Computed values

We ran r2SCAN on Cu8ZnAl2 (space group P-1) and found that its D(EF) is 0.28 per eV per atom.
We ran r2SCAN on Au7P10I (space group P-31m, no. 162) (at 300 K) and found that its wavenumber below which vibrational modes carry 50% of the heat current is 54 1/cm and its wavenumber below which vibrational modes carry 90% of the heat current is 223 1/cm.
When Ba2LaHfO6 (space group C2/m, no. 12) is calculated with r2SCAN, the Curie temperature is 119 K, the mean-field ordering temperature is 158 K, the Curie–Weiss θ is 158 K and the energy span of the magnon dispersion is 716 meV.
When sulvanite Cu3NbTe4 (space group P-43m) is calculated with r²SCAN+rVV10, the piezoelectric d coefficient for hydrostatic loading is 0.0 pC/N, the highest piezoelectric charge constant in shear is 3.94 pC/N and the maximum thickness-shear mode (TSM) coupling k² is 0.4 %.
We ran r2SCAN on SrLaIr (space group Pnma, no. 62) and found that its formation energy per atom is -0.50 eV/atom.
When Cu2CdSiSe2Te2 (space group C2, no. 5) (-2% uniaxial strain along [001]) is calculated with PBEsol, the me* is 0.06 m₀.
When CaLa2Y3Te6 (space group C2/m, no. 12) is calculated with r²SCAN+rVV10, the per-atom electron population of the occupied La(5d) states is 2.3, the per-atom electron population of the occupied La(4f) states is 0.2, the occupied La 4f band center relative to the Fermi level is -1.98 eV, the per-atom electron population of the occupied Y(4d) states is 2.2, the per-atom electron population of the occupied Te(5s) states is 1.6 and the occupied Te 5s band center relative to the Fermi level is -12.61 eV.
When GaCrSbO6 (space group P42nm) (at 300 K) is calculated with r²SCAN+U, the intragranular κ_lat along the a axis (grain size 100 nm) is 9.9 W/mK, the b-axis lattice thermal conductivity of a single 100 nm grain is 9.9 W/mK and the intragrain lattice thermal conductivity along c for a grain size of 100 nm is 9.0 W/mK.
We ran r²SCAN+rVV10 shifted to the HSE06 gap on C2H10CeCl3O3 (space group P-1, no. 2) and found that its refractive index extrapolated to infinite wavelength is 1.56, its high-frequency dielectric constant is 2.43, its RI at 589 nm is 1.57, its long-wavelength Δn is 0.061, its birefringence at a wavelength of 589 nm is 0.063 and its Abbe no. is 78.
We ran r²SCAN with HSE06 band edges on Si_Ga in BaGaF5 (space group P2_12_12_1, no. 19) (in the growth that favours it most) (remark: further charges may be stable) and found that its defect formation energy ΔHD,q (q = +1, EF = EV) is -5.09 eV, its defect formation energy ΔHD,q (q = 0, EF = EV) is 1.40 eV and its defect formation energy ΔHD,q (q = -1, EF = EV) is 10.48 eV.
When chalcopyrite ZnGeAs2 (space group I-42d, no. 122) is calculated with r²SCANh, the Debye temperature is 342 K. When it is measured, the Debye temperature is 263 K (from elastic constants).
We ran PBE0 on La_Zr in monoclinic ZrO2 (space group P2_1/c, no. 14) and found that its acceptor ionization energy (0/-1) is 1.11 eV.